| Formula | Symmetry | Case | Functional | Remark | Result |
|---|---|---|---|---|---|
| ErNaS2 | R-3m, No. 166 | native erbium interstitial | r²SCAN with HSE06 band edges | further charges may be stable | unpaired electron count excluding 4f shells at charge +3 0.00; unpaired electron count excluding 4f shells at charge +2 1; unpaired electron count excluding 4f shells at charge +1 0.00 |
| HfTa5B4 | P4/m | - | r²SCAN | - | bulk modulus 250 GPa |
| GaTiZr2 | P4/mmm, No. 123 | - | r²SCAN | - | C_abs/V of a small sphere in water (400–700 nm) 13 μm²/μm³; C_abs/V of a small sphere in water (700–1350 nm) 4.4 μm²/μm³ |
| Pa2CoCeO8 | P2/m, No. 10 | - | r²SCAN+U | - | closest Co–O contact distance 2.05 angstrom; closest Pa–O contact distance 2.18 angstrom; closest Ce–O contact distance 2.31 angstrom |
| Cd2K2SeS2 | C2/m, No. 12 | - | r²SCAN+rVV10 | - | Se-site Vzz 30.8 ×10²¹ V/m²; quadrupole asymmetry parameter for selenium 0.28; S-site Vzz 3.32 ×10²¹ V/m²; quadrupole asymmetry parameter for sulfur 0.46; magnitude of the S quadrupole coupling constant 5.57 MHz; highest ν_NQR(S) 2.88 MHz |
| W2ReS4Se2 | Cm | at 2 GPa | vdW-DF2 | - | atomic volume 20.4 Å³ per atom |
| BiIn2Ni4Ti4Sb | I-4, No. 82 | biaxial ε∥ = -1%, (001) plane | PBEsol | without LO-TO splitting | maximum zone-center phonon frequency (no LO-TO splitting) 273 1/cm |
| 2H-WSe2 | - | holes | r²SCAN with spin–orbit coupling | The undoped crystal's own electrons and holes change the coefficient by 10 μV/K or more up to 10¹⁸ per cm³ at 900 K, and the second set's often at heavier doping and lower temperature too. Those values hang on the gap, and on giving electrons and holes the same relaxation time. r2SCAN usually makes a gap too narrow. HSE06 gives these bands a gap of 1.40 eV | thermoelectric power at room temperature and a carrier density of 1e+18 cm⁻³ 470 uV/K; thermoelectric power at room temperature and a carrier density of 1e+19 cm⁻³ 276 uV/K; thermoelectric power at room temperature and a carrier density of 1e+20 cm⁻³ 134 uV/K; thermoelectric power at room temperature and a carrier density of 1e+21 cm⁻³ 36 uV/K |
| Zn2Ba2GeSi | P-6m2, No. 187 | - | r²SCAN | - | mean Bader effective charge QB of Ba 1.26 e; mean Bader effective charge QB of Zn -0.12 e; mean Bader effective charge QB of Ge -1.15 e; mean Bader effective charge QB of Si -1.13 e |
| Be16Si16SbAs15P16 | P1, No. 1 | - | r²SCANh | - | atomic volume 17.8 Å³ per atom |
| PtTiS4 | P-3m1, No. 164 | neutral titanium-on-platinum antisite, 24-site supercell | rev-vdW-DF2 | - | density of electronic states g(E) within roughly 0.4 eV on either side of the Fermi level 0.248 states/eV per atom |
| Au4V(110) slab | I4/m, No. 87 | top layer Au, then Au and V | r²SCAN | - | work function φ 4.91 eV |
| Cu3AgSe3 | R-3, No. 148 | - | r²SCAN | - | real part of the dielectric function at 633 nm 0.62; dielectric loss factor ε″ at 633 nm wavelength 1.9 |
| MgPt | P213 | (201) surface | r²SCAN | - | work function φ 4.11 eV |
| BaPbS3 | Pnma | (015) surface | r²SCAN | perhaps lowered by a distortion | specific surface energy 0.16 J/m2 |
| hexagonal LaZn5(10-10) on top of rhombohedral CdCl2(0001), coincidence cell 2 | - | - | r²SCAN+rVV10 with HSE06 band edges | this method failed a lab check: a barrier's change between two metals on one substrate | n-SBH 0.396 eV; p-SBH 4.47 eV |